First-principles data

Calculations on SiHF (Pnma) with r2SCAN+rVV10 yield a magnetic moment per formula unit of 0.00 μB.
With r2SCAN, we obtain for V4MnAl (C2/m) a magnetic moment per formula unit of 0.00 μB.
Calculations on Ni3Ag (C2/m) with HSE06 (remark: doubtful: the cell isn't fully relaxed; another spin order may be lower) yield a magnetic moment per formula unit of 3.12 μB.
Calculations on GdBi11Ge12Te36 (C2) with r2SCAN+rVV10 (remark: the magnetic order is undecided) yield a magnetic moment per formula unit of 7.00 μB.
Calculations on Gd8Sn3O8 (C2/m) with r2SCAN yield a magnetic moment per formula unit of 0.00 μB.
Calculations on CdHfBr6 (R3) with HSE06+D3 yield a magnetic moment per formula unit of 0.00 μB.
With r2SCAN, we obtain for Y3InO6 (R-3) a magnetic moment per formula unit of 0.00 μB.
With r2SCAN+rVV10, we obtain for BeAl2S4 (I-42m) a magnetic moment per formula unit of 0.00 μB.
With HSE06, we obtain for KScBr4 (P21/c) a magnetic moment per formula unit of 0.00 μB.
With HSE06, we obtain for Mn2AsBr (P3m1) a magnetic moment per formula unit of 0.00 μB.
Calculations on Gd3Mg (I4/mmm) with r2SCAN yield a magnetic moment per formula unit of 24.9 μB.
With rMS-RPBEl, we obtain for LaMnIn5 (P4/mmm) (remark: other calculations of this phase find no net moment) a magnetic moment per formula unit of 3.09 μB.
With BEEF-vdW, we obtain for Fe2PdPt (I-4m2) (remark: another spin order may be lower) a magnetic moment per formula unit of 6.71 μB.
Calculations on Hf2CoNi6 (C2/m) with PBEsol yield a magnetic moment per formula unit of 0.48 μB.
Calculations on FeCuSe3 (R-3) with r2SCAN yield a magnetic moment per formula unit of 0.00 μB.
With r2SCANh, we obtain for Zn24Se6S17 (Pm) a magnetic moment per formula unit of 0.00 μB.